Calculated properties

Formula; Space group; Case; Method; Result
ScFeSi; Pnma; -; r2SCAN; "rms displacement u_rms of Si along [100] at T = 298 K 0.071 Å; r.m.s. amplitude of vibration of silicon parallel to the b axis at 298 K 0.070 Å; 298 K rms displacement ⟨u_c²⟩^(1/2) of silicon atoms 0.080 Å"
NaInGe₂O₆ pyroxene; -; temperature: 600 K; r2SCAN; "50% quantile of the κL-weighted phonon frequency distribution 54 cm-1; 90% quantile of the κL-weighted phonon frequency distribution 227 cm-1"